Compound; Symmetry; Method; Remark; Result
Al2Pt2NiTi; Pm; EAM (force field); -; volume of the unit cell (Z = 1) 89.43 Å³
Sn2Ni3Mn3; R3m; r2SCAN; -; "volume of the unit cell (hexagonal axes) 341.3 Å³; number of formula units Z 3"
InCa3TlTe4; P3m1; r2SCAN; -; "volume of the conventional unit cell 300.7 Å³; number of formula units Z 1"
RuSi2; Fm-3m; PBEsol; -; "volume of the conventional unit cell 178.1 Å³; number of atoms in the cell 12"
Mn5C3; I4/mcm; r2SCAN; doubtful: a missing or small moment may come from starting with too little spin, or none; unit cell volume (Z = 4) 258.8 Å³
Nb6AlAs; Pm-3; PBEsol; -; "cell volume V 133.4 Å³; number of atoms in the cell 8"
In4TeSSe2; Cm; PET-MAD-S 1.6+D3(BJ) (machine-learned potential); -; unit cell volume (16 atoms) 481.2 Å³
Ta3VO8; I-42m; r2SCAN; -; "cell volume 250.2 Å³; number of formula units Z 2; volume per atom 10.43 Å³"
LaPt3B2; P6/mmm; r2SCAN; -; unit cell volume (6 atoms) 88.14 Å³
CuSi2P3; Cm; TM; -; "unit cell volume (Z = 2) 210.7 Å³; volume per atom 17.56 Å³"
In2Au4La; I4/mmm; r2SCAN; -; cell volume V (Z = 2) 296.2 Å³
chalcopyrite GaInP2; I-42d; r2SCAN; -; "unit-cell volume 365.1 Å³; number of formula units Z 4"